Crystal	Space group	Method	Remark	Result
BaCaNb2O6	P4/mmm	DFT (PBE)	-	unit cell volume (10 atoms) 134.9 Å³; volume per atom 13.49 Å³
Sr5AsP7	Cm	DFT (PBEsol)	-	volume of the conventional unit cell 659.1 Å³; number of formula units Z 2
CdHg3Zn4Se8	P3m1	r²SCAN+rVV10	-	cell volume 408.1 Å³; number of atoms in the cell 16
Ni4Ag3	I4/mmm	MACE-MPA-0 (machine-learned potential)	-	volume of the conventional unit cell (14 atoms) 195.5 Å³
Cd3Tl	R-3m	MACE-MPA-0 (machine-learned potential)	-	volume of the unit cell (hexagonal axes) 306.1 Å³; number of atoms in the cell 12
Sr2NiIrO6	P2_1/c	r2SCAN meta-GGA	-	unit cell volume 241.6 Å³; number of atoms in the cell 20
Mg3PAs	Pmm2	DFT (PBEsol)	-	volume of the conventional unit cell (5 atoms) 113.7 Å³; volume per atom 22.74 Å³
SnGe2Se2Te	P3m1	MACE-MPA-0 (machine-learned potential)	-	cell volume V (6 atoms) 161.4 Å³
LiNiUSe3	P2_1/m	r2SCAN meta-GGA	-	cell volume V 256.3 Å³; number of formula units Z 2
CsRbSn2Sb2	P3m1	r²SCAN+rVV10	-	unit cell volume 236.6 Å³; number of atoms in the cell 6; volume per atom 39.44 Å³
SnSiO4	P2	DFT (PBEsol)	-	unit cell volume 267.1 Å³; number of formula units Z 3
SrPdAu4	Amm2	DFT (PBEsol)	-	cell volume (Z = 2) 241.5 Å³
Ga2GeTe2	R3m	HSE06+D3	-	unit cell volume (hexagonal axes, Z = 6) 821.1 Å³
ZrGeSb	P4/nmm	SevenNet-0 (machine-learned potential)	-	conventional cell volume (6 atoms) 128.4 Å³
orthorhombic CaCl2	Pnnm	revPBE	-	cell volume (6 atoms) 183.1 Å³
CaMnPH	P63mc	MS-B86bl	not the ground state; doubtful: it relaxed to a cell whose proportions differ from the given one's by over 8%	cell volume V 146.8 Å³; number of atoms in the cell 8